Calculated properties

According to HSE06, Sr₂NbIrO₆ [Fm-3m] has a theoretical direct gap Eg,dir of 3.165 eV.